Computed values

At the r²SCAN shifted to the HSE06 gap + spin-orbit coupling level, hexagonal BiAgTeSe (P6₃mc) shows a calculated absorption onset relative to the band gap of 0.10 eV, an absorption threshold for vertical transitions at α = 10 μm⁻¹ of 0.95 eV, a 589 nm absorption coefficient due to k-conserving transitions of 53 per μm and an ideal solar conversion efficiency of a 0.5 micron thick PV cell without phonon-assisted absorption of 16.5 %.
At the r²SCAN+rVV10 shifted to the HSE06 gap level, Mo(PO4)2 (P-3m1) shows a calculated absorption onset relative to the band gap of 0.01 eV, an absorption threshold for vertical transitions at α = 10 μm⁻¹ of 2.55 eV, a 589 nm absorption coefficient due to k-conserving transitions of 0.00 per μm and an ideal solar conversion efficiency of a 0.5 micron thick PV cell without phonon-assisted absorption of 17.2 %.
At the r²SCAN+rVV10 shifted to the HSE06 gap level, triclinic C₈H₁₂Cl₄FeN₆ (P1̄) shows a calculated absorption onset relative to the band gap of 0.05 eV, an absorption threshold for vertical transitions at α = 10 μm⁻¹ of 1.80 eV and an ideal solar conversion efficiency of a 0.5 micron thick PV cell without phonon-assisted absorption of 16.3 %.
According to r²SCAN+rVV10 shifted to the HSE06 gap, monoclinic PdLa₆Cl₁₁ (C2/m) has a calculated absorption onset relative to the band gap of 0.16 eV, an absorption threshold for vertical transitions at α = 10 μm⁻¹ of 1.07 eV, a 589 nm absorption coefficient due to k-conserving transitions of 11 per μm and an ideal solar conversion efficiency of a 0.5 micron thick PV cell without phonon-assisted absorption of 8.1 %.
At the r²SCAN+rVV10 shifted to the HSE06 gap level, orthorhombic InMnLaSe₃ (Cmcm) shows a calculated absorption onset relative to the band gap of 0.24 eV, an absorption threshold for vertical transitions at α = 10 μm⁻¹ of 2.68 eV, a 589 nm absorption coefficient due to k-conserving transitions of 0.11 per μm and an ideal solar conversion efficiency of a 0.5 micron thick PV cell without phonon-assisted absorption of 16.5 %.
At the r²SCAN+rVV10 shifted to the HSE06 gap level, monoclinic AcCeLi₂Se₄ (P2/m) shows a calculated absorption onset relative to the band gap of 0.29 eV, an absorption threshold for vertical transitions at α = 10 μm⁻¹ of 4.46 eV, a 589 nm absorption coefficient due to k-conserving transitions of 0.00 per μm and an ideal solar conversion efficiency of a 0.5 micron thick PV cell without phonon-assisted absorption of 5.3 %.
According to r²SCAN+rVV10 shifted to the HSE06 gap, triclinic C₁₅H₁₀ClN₃O₅ (P1̄) has a calculated absorption onset relative to the band gap of 0.03 eV, an absorption threshold for vertical transitions at α = 10 μm⁻¹ of 3.17 eV, a 589 nm absorption coefficient due to k-conserving transitions of 0.75 per μm and an ideal solar conversion efficiency of a 0.5 micron thick PV cell without phonon-assisted absorption of 13.1 %.
At the r²SCAN shifted to the HSE06 gap level, La3NiFeS7 (P63) shows a calculated absorption onset relative to the band gap of 0.01 eV, an absorption threshold for vertical transitions at α = 10 μm⁻¹ of 2.74 eV, a 589 nm absorption coefficient due to k-conserving transitions of 0.00 per μm and an ideal solar conversion efficiency of a 0.5 micron thick PV cell without phonon-assisted absorption of 12.7 %.
According to r²SCAN+rVV10 shifted to the HSE06 gap, CsAs2Se4 (P-1) has a calculated absorption onset relative to the band gap of 0.20 eV, an absorption threshold for vertical transitions at α = 10 μm⁻¹ of 2.26 eV, a 589 nm absorption coefficient due to k-conserving transitions of 0.00 per μm and an ideal solar conversion efficiency of a 0.5 micron thick PV cell without phonon-assisted absorption of 17.6 %.
According to r²SCAN+rVV10 shifted to the HSE06 gap, monoclinic CsSbBr₆ (C2/m) has a calculated absorption onset relative to the band gap of 0.25 eV, an absorption threshold for vertical transitions at α = 10 μm⁻¹ of 2.35 eV, a 589 nm absorption coefficient due to k-conserving transitions of 4.5 per μm and an ideal solar conversion efficiency of a 0.5 micron thick PV cell without phonon-assisted absorption of 22.5 %.
At the r²SCAN shifted to the HSE06 gap level, YMoN3 (P21/m) shows a calculated absorption onset relative to the band gap of 0.13 eV, an absorption threshold for vertical transitions at α = 10 μm⁻¹ of 2.74 eV, a 589 nm absorption coefficient due to k-conserving transitions of 0.00 per μm and an ideal solar conversion efficiency of a 0.5 micron thick PV cell without phonon-assisted absorption of 14.0 %.
At the r²SCAN+rVV10 shifted to the HSE06 gap level, triclinic C₁₁H₁₅Cl₂NO₆ (P1̄) shows a calculated absorption onset relative to the band gap of 0.01 eV, an absorption threshold for vertical transitions at α = 10 μm⁻¹ of 2.52 eV, a 589 nm absorption coefficient due to k-conserving transitions of 0.00 per μm and an ideal solar conversion efficiency of a 0.5 micron thick PV cell without phonon-assisted absorption of 7.5 %.
At the r²SCAN+rVV10 shifted to the HSE06 gap level, tetragonal AuK₂CsO (P4/mmm) shows a calculated absorption onset relative to the band gap of 0.27 eV, an absorption threshold for vertical transitions at α = 10 μm⁻¹ of 3.39 eV, a 589 nm absorption coefficient due to k-conserving transitions of 5.7 per μm and an ideal solar conversion efficiency of a 0.5 micron thick PV cell without phonon-assisted absorption of 22.0 %.
According to r²SCAN shifted to the HSE06 gap + spin-orbit coupling, KTaI3Cl3 (R3m) has a calculated absorption onset relative to the band gap of 0.10 eV, an absorption threshold for vertical transitions at α = 10 μm⁻¹ of 1.99 eV, a 589 nm absorption coefficient due to k-conserving transitions of 13 per μm and an ideal solar conversion efficiency of a 0.5 micron thick PV cell without phonon-assisted absorption of 27.1 %.
At the r²SCAN+rVV10 shifted to the HSE06 gap level, monoclinic Tm₂PrRb₃Te₆ (C2/m) (remark: 4f levels left out) shows a calculated absorption onset relative to the band gap of 0.87 eV, an absorption threshold for vertical transitions at α = 10 μm⁻¹ of 2.92 eV, a 589 nm absorption coefficient due to k-conserving transitions of 0.00 per μm and an ideal solar conversion efficiency of a 0.5 micron thick PV cell without phonon-assisted absorption of 4.7 %.
At the r²SCAN shifted to the HSE06 gap level, Tm2H4S (R-3m) (remark: 4f levels left out) shows a calculated absorption onset relative to the band gap of 0.31 eV, an absorption threshold for vertical transitions at α = 10 μm⁻¹ of 3.12 eV, a 589 nm absorption coefficient due to k-conserving transitions of 4.4 per μm and an ideal solar conversion efficiency of a 0.5 micron thick PV cell without phonon-assisted absorption of 17.0 %.
At the r²SCAN+rVV10 shifted to the HSE06 gap level, Tl2TcBrCl6 (P1) shows a calculated absorption onset relative to the band gap of 0.71 eV, an absorption threshold for vertical transitions at α = 10 μm⁻¹ of 1.87 eV, a 589 nm absorption coefficient due to k-conserving transitions of 17 per μm and an ideal solar conversion efficiency of a 0.5 micron thick PV cell without phonon-assisted absorption of 14.0 %.
According to r²SCAN+rVV10 shifted to the HSE06 gap, CsLiNbCl6 (P-31c) has a calculated absorption onset relative to the band gap of 0.01 eV, an absorption threshold for vertical transitions at α = 10 μm⁻¹ of 4.42 eV, a 589 nm absorption coefficient due to k-conserving transitions of 0.00 per μm and an ideal solar conversion efficiency of a 0.5 micron thick PV cell without phonon-assisted absorption of 8.6 %.
According to r²SCAN+U shifted to the HSE06 gap, orthorhombic MnBaO₄ (P2₁2₁2₁) has a calculated absorption onset relative to the band gap of 0.05 eV, an absorption threshold for vertical transitions at α = 10 μm⁻¹ of 1.91 eV, a 589 nm absorption coefficient due to k-conserving transitions of 24 per μm and an ideal solar conversion efficiency of a 0.5 micron thick PV cell without phonon-assisted absorption of 17.2 %.
According to r²SCAN shifted to the HSE06 gap, triclinic Ag₈Te₃Se (P1) has a calculated absorption onset relative to the band gap of 0.15 eV, an absorption threshold for vertical transitions at α = 10 μm⁻¹ of 1.68 eV, a 589 nm absorption coefficient due to k-conserving transitions of 19 per μm and an ideal solar conversion efficiency of a 0.5 micron thick PV cell without phonon-assisted absorption of 16.6 %.
According to r²SCAN shifted to the HSE06 gap, tetragonal AgBaSeF (P4/nmm) has a calculated absorption onset relative to the band gap of 0.04 eV, an absorption threshold for vertical transitions at α = 10 μm⁻¹ of 3.57 eV, a 589 nm absorption coefficient due to k-conserving transitions of 0.00 per μm and an ideal solar conversion efficiency of a 0.5 micron thick PV cell without phonon-assisted absorption of 15.6 %.
At the r²SCAN shifted to the HSE06 gap level, monoclinic YLa₅N₆ (C2/m) shows a calculated absorption onset relative to the band gap of 0.08 eV, an absorption threshold for vertical transitions at α = 10 μm⁻¹ of 1.08 eV, a 589 nm absorption coefficient due to k-conserving transitions of 17 per μm and an ideal solar conversion efficiency of a 0.5 micron thick PV cell without phonon-assisted absorption of 25.6 %.
At the r²SCAN+U shifted to the HSE06 gap level, triclinic Mn₃OF₅ (P1̄) shows a calculated absorption onset relative to the band gap of 0.17 eV, an absorption threshold for vertical transitions at α = 10 μm⁻¹ of 1.83 eV, a 589 nm absorption coefficient due to k-conserving transitions of 26 per μm and an ideal solar conversion efficiency of a 0.5 micron thick PV cell without phonon-assisted absorption of 24.2 %.
At the r²SCAN shifted to the HSE06 gap + spin-orbit coupling level, K3Au3Bi2 (R-3m) shows a calculated absorption onset relative to the band gap of 0.07 eV, an absorption threshold for vertical transitions at α = 10 μm⁻¹ of 1.59 eV, a 589 nm absorption coefficient due to k-conserving transitions of 47 per μm and an ideal solar conversion efficiency of a 0.5 micron thick PV cell without phonon-assisted absorption of 23.8 %.